DFT (PBEsol) gives HgTe (P3_221) (biaxial ε∥ = +2%, (11-20) plane) a frequency of the lowest Γ-point optical mode (negative values denote imaginary frequencies) of 18.71 1/cm. r2SCAN meta-GGA gives Y8Pt (P-62m) a magnetic moment of 0.12 μB per atom.